CoP3 skutterudite by the RPA on formation and cohesion (on r²SCAN's orbitals) (remark: from ferromagnetic hcp Co) -> formation energy by the RPA -0.48 eV per atom [lab value: formation enthalpy -48.9 kcal/mol (298 K)]
Ca2InSbO6 [R3] by the RPA on formation and cohesion (on r²SCAN's orbitals) (remark: from fcc In) -> formation energy by the RPA -2.43 eV per atom
ScZrTa4C4 [R-3m] by the RPA on formation and cohesion (on r²SCAN's orbitals) (remark: from hcp Zr) -> formation energy by the RPA -0.78 eV per atom